First-principles data

According to GGA-PBEsol, VAgAu [C2/m] (2:2 superlattice) has a volume of 15.8 Å³/atom.